First-principles data

compound  symmetry  method  result
Al2W2Ti  P4/mbm  HSE06  conventional cell volume 152.7 Å³; number of atoms in the cell 10; volume per atom 15.27 Å³
Ta  Im-3m  PBE  conventional cell volume (2 atoms) 36.63 Å³
AlCo2Fe2  R-3m  r²SCAN  conventional cell volume (hexagonal axes, 15 atoms) 174.1 Å³; volume per atom 11.61 Å³
ordered Al0.25Ga0.75N  Amm2  PBEsol  conventional cell volume (16 atoms) 178.2 Å³
PbBa3Cl8  I4/mmm  r2SCAN+rVV10  conventional cell volume (24 atoms) 748.3 Å³
B1 CdS  -  mBEEF  conventional cell volume 165.2 Å³; number of formula units Z 4
CuPt2Co  I-4m2  EAM (force field)  conventional cell volume (8 atoms) 102.8 Å³
CdFr2Te2  Ibam  PBEsol  conventional cell volume 915.2 Å³; number of formula units Z 4; volume per atom 45.76 Å³
AgZn3  P-6m2  HISS  conventional cell volume 61.71 Å³; number of formula units Z 1; volume per atom 15.43 Å³
Co2Na7O6  C2/c  vdW-DF-cx  conventional cell volume (Z = 4) 864.0 Å³; volume per atom 14.40 Å³
Pd6Ba2SiAs  R-3m  PET-OMat-S (machine-learned potential)  conventional cell volume (hexagonal axes, 30 atoms) 657.6 Å³
Ga2CuLiSe2S2  C2  r²SCAN  conventional cell volume 331.3 Å³; number of atoms in the cell 16